When Sn2TiTaO6 (P4/mmm) is calculated with r²SCAN, the unit-cell volume (Z = 1) is 127.1 Å³.

When tetragonal NbRbF6 (P42/mmc, no. 131) is calculated with PBE, the cell volume V is 617.0 Å³ and the number of atoms in the cell is 16.

When Li3YSc2S3Te3 (P31m) is calculated with PET-OMAD-S (machine-learned potential), the unit-cell volume is 289.0 Å³ and the number of atoms in the cell is 12.

When Be4TiV (F-43m) is calculated with CHGNet 0.3.0 (machine-learned potential), the cell volume (24 atoms) is 248.4 Å³.